Computed values

Si₄TaW (space group P4/mmm) by DFT (PBEsol) → resistivity ρ at 300 K 14.6 uOhm cm
NTi, ε = +3.6% along [001], all other strain components zero by r2SCAN meta-GGA → resistivity ρ at 300 K 22.5 uOhm cm [observed: unstrained NTi (rock-salt, Fm-3m): resistivity 25 μΩ cm]
211 MAX phase AlCNb₂, under biaxial strain of -3% in the (101̄0) plane by DFT (PBEsol) → resistivity ρ at 300 K 14.8 uOhm cm [observed: unstrained AlCNb2 (P63/mmc): resistivity 29 μΩ cm (300 K)]
BaAu2 (space group P6/mmm), +0.5% biaxial strain in the (10-10) plane by DFT (PBEsol) → resistivity ρ at 300 K 19.1 uOhm cm